First-principles data

Task: estimate the r²SCAN+rVV10 result for melt-quenched amorphous Hf0.55Y0.36Al0.09Ox (remark: a learned potential made the glass).
Answer: density 7.53 g/cm³

Task: estimate the r²SCAN+rVV10 result for Al2B2N3P [R3m, #160].
Answer: density 3.090 g/cm³, mean distance to the nearest neighbour 1.733 Å, lattice constant a 2.734 Å, lattice constant c 37.00 Å and mean distance from the Al site to its first shell of neighbours 1.803 Å

Q: What does r²SCAN give for Sr2WO5 [P21/c, #14]?
A: The density is 6.61 g/cm³ and the cohesive energy is 6.18 eV/atom.

Q: What does r²SCAN give for TiGe3N5 [Pnma, #62]?
A: The density is 4.01 g/cm³, the energy above competing phases is 79 meV/atom and the cohesive energy is 4.96 eV/atom.

Q: What does r²SCAN+rVV10 give for melt-quenched amorphous zinc tin oxide (Sn/(Zn+Sn) = 0.39) (remark: a learned potential made the glass)?
A: The density is 6.14 g/cm³.

Q: What does HSE06 give for NdInSbN [P63mc, #186]?
A: The density is 6.71 g/cm³ and the energy above competing phases is 155 meV/atom.

Q: What does PBEsol give for Sr6Ir3ZnCd2 [Cm, #8]?
A: The density is 5.766 g/cm³, the mean distance to the nearest neighbour is 2.843 Å, the lattice constant a is 7.803 Å, the lattice constant b is 13.49 Å, the lattice constant c is 8.053 Å and the β of the conventional cell is 108.9 °.

Task: estimate the r²SCAN result for Ca2Ni3Sn [R-3m, #166].
Answer: density 5.898 g/cm³, mean distance to the nearest neighbour 2.759 Å, lattice constant a 5.399 Å, lattice constant c 12.54 Å and mean distance from the Ni site to its 12 nearest neighbours 2.882 Å

Task: estimate the r²SCAN result for strontium bromate (Sr(BrO3)2) [P21, #4].
Answer: density 3.76 g/cm³, energy above competing phases 123 meV/atom and cohesive energy 3.09 eV/atom

Q: What does r²SCAN give for YCu2Sn [Fm-3m, #225]?
A: The density is 7.771 g/cm³, the mean distance to the nearest neighbour is 2.853 Å, the lattice constant a is 6.589 Å and the mean distance from the Cu site to its 14 nearest neighbours is 3.042 Å.

Q: What does r²SCAN give for Ni2Ga [P63/mmc, #194]?
A: The density is 9.05 g/cm³, the energy above competing phases is 32 meV/atom, the cohesive energy is 4.35 eV/atom and the states at Fermi level is 0.39 per eV per atom.

Q: What does r²SCAN give for YHfCu4Al2 [P-6m2, #187]?
A: The density is 7.443 g/cm³, the mean distance to the nearest neighbour is 2.584 Å, the lattice constant a is 4.247 Å, the lattice constant c is 8.220 Å and the mean distance from the Y site to its 8 nearest neighbours is 2.853 Å.

Q: What does r²SCAN give for Ba8W3Re2O24 [R-3m, #166]?
A: The density is 7.34 g/cm³.

Q: What does r²SCAN give for TaCoGe [P-43m, #215]?
A: The density is 10.81 g/cm³, the mean distance to the nearest neighbour is 2.472 Å and the lattice constant a is 5.770 Å.

Task: estimate the r²SCAN+rVV10 result for amorphous Al52Si31B17 oxide (remark: a learned potential made the glass).
Answer: density 2.629 g/cm³, Young's modulus 96.066 GPa, mean coordination of the cations 4.079, mean bond length 1.696 Å and formation energy -2.987 eV/atom

Task: estimate the r²SCAN+rVV10 result for melt-quenched amorphous aluminum silicon oxynitride (Al0.61Si0.39O1.071N0.416) (remark: a learned potential made the glass).
Answer: density 2.993 g/cm³, Young's modulus 160.081 GPa, mean coordination of the cations 4.297, mean bond length 1.779 Å and formation energy -2.520 eV/atom

Task: estimate the r²SCAN result for CdCr2SeS3 [Imm2, #44].
Answer: density 4.61 g/cm³, energy above competing phases 8 meV/atom and cohesive energy 3.74 eV/atom

Task: estimate the r²SCAN+rVV10 result for SmAlSF4 [C2/m].
Answer: density 4.91 g/cm³ and energy above competing phases 71 meV/atom

Q: What does a learned potential give for melt-quenched amorphous Se0.34Ge0.26As0.16Ga0.12Te0.12?
A: The density is 4.796 g/cm³, the number density is 35.489 atoms/nm³ and the mean coordination is 3.067.

Q: What does r²SCAN give for Sc5Ta2B12 [Immm]?
A: The density is 6.10 g/cm³, the energy above competing phases is 46 meV/atom, the cohesive energy is 6.67 eV/atom and the states at Fermi level is 0.22 per eV per atom.

Task: estimate the r²SCAN+rVV10 result for amorphous Al63Hf16Zr16Si5 oxide (remark: a learned potential made the glass).
Answer: density 4.77 g/cm³

Q: What does r²SCAN give for eta-AuSn4 [Ccce, #68]?
A: The density is 8.75 g/cm³.
When AuSn4 (Aea2) is measured, the density is 8.931 g/cm³ (297.8 K, specific gravity of alloy at this composition).

Q: What does r²SCAN+rVV10 give for melt-quenched amorphous Sn0.35In0.26Ga0.24Si0.15Ox (remark: a learned potential made the glass)?
A: The density is 5.73 g/cm³.

Task: estimate the PBEsol result for B2 ScPt [Pm-3m, #221].
Answer: density 11.51 g/cm³, energy above competing phases 7 meV/atom and states at Fermi level 0.63 per eV per atom